Simulation summary

Q: What does AM05 give for Ta3LaBa3O12 in R3m?
A: The unit cell volume (hexagonal axes) is 782.7 Å³ and the number of atoms in the cell is 57.

Task: estimate the PET-MAD-S 1.6 (machine-learned potential) result for Ba2TlKBr6 in R3.
Answer: unit cell volume (hexagonal axes) 1280 Å³ and number of formula units Z 3

Q: What does r²SCAN give for GaCuFe in Cmcm?
A: The unit cell volume (12 atoms) is 152.0 Å³.

Q: What does r²SCAN give for In4IrCa in Pmma?
A: The unit cell volume (Z = 2) is 278.2 Å³.

Q: What does PBEsol give for In in I4/mmm?
A: The unit cell volume is 51.63 Å³, the number of atoms in the cell is 2 and the volume per atom is 25.82 Å³.

Task: estimate the r2SCAN+D3(BJ)-ATM result for Zr2CaSrN4 in P4mm.
Answer: unit cell volume 131.3 Å³ and number of formula units Z 1

Task: estimate the HSE06 result for Bi3SbS6 in P2_1/m.
Answer: unit cell volume 520.0 Å³ and number of formula units Z 2

Q: What does LDA give for CsCl-type thallium(I) bromide?
A: The unit cell volume is 56.76 Å³, the number of atoms in the cell is 2 and the volume per atom is 28.38 Å³.

Q: What does SCAN+rVV10 give for BiSbS2F2 in Pmn2_1?
A: The unit cell volume (Z = 2) is 221.6 Å³.

Task: estimate the r²SCAN result for TmMg5In3 in Amm2.
Answer: unit cell volume 421.0 Å³, number of atoms in the cell 18 and volume per atom 23.39 Å³

Task: estimate the HSE06 result for Ga5As3P2 in Cmc21.
Answer: unit cell volume (40 atoms) 875.6 Å³

Q: What does PBEsol give for CoAgCaAs2 in I-4m2 (remark: not the ground state)?
A: The unit cell volume is 181.2 Å³ and the number of atoms in the cell is 10.

Q: What does r2SCAN+rVV10 give for YBi3O9 in P-31m?
A: The unit cell volume (26 atoms) is 381.2 Å³.

Q: What does HSE06+D3 give for Cu2SrSe2 in Pnnm?
A: The unit cell volume is 208.1 Å³ and the number of atoms in the cell is 10.

Task: estimate the r²SCAN result for MoNb5Ta2 in I4/mmm.
Answer: unit cell volume (16 atoms) 282.7 Å³

Task: estimate the PBEsol+D3 result for ordered AlTe0.5Se0.5 in P3m1.
Answer: unit cell volume 215.0 Å³ and number of atoms in the cell 8

Task: estimate the r2SCAN+U result for chromium(III) borate in Pnma.
Answer: unit cell volume (Z = 4) 179.0 Å³

Q: What does PET-MAD-S 1.6 (machine-learned potential) give for PdTa4 in P-1?
A: The unit cell volume is 87.09 Å³ and the number of formula units Z is 1.

Task: estimate the PET-OMat-S+D3(BJ) (machine-learned potential) result for Sn3GeSi2N8 in Pm.
Answer: unit cell volume 191.8 Å³, number of formula units Z 1 and volume per atom 13.70 Å³

Task: estimate the SevenNet-l3i5+D3(BJ) (machine-learned potential) result for BiGaO4 in P3_121.
Answer: unit cell volume (18 atoms) 271.8 Å³

Q: What does PET-OMat-S (machine-learned potential) give for Al5Ni2Cu2Si3 in Fmm2?
A: The unit cell volume is 707.0 Å³, the number of formula units Z is 4 and the volume per atom is 14.73 Å³.

Task: estimate the r²SCAN result for GaAg2Rb2CsSeS3 in P2_1/c.
Answer: unit cell volume (40 atoms) 1293 Å³

Q: What does PBEsol give for In2AlCo6Zr3 in Immm?
A: The unit cell volume (24 atoms) is 344.6 Å³.

Q: What does r2SCANh give for Cr11NbSi24 in F222?
A: The unit cell volume (144 atoms) is 1688 Å³ and the volume per atom is 11.72 Å³.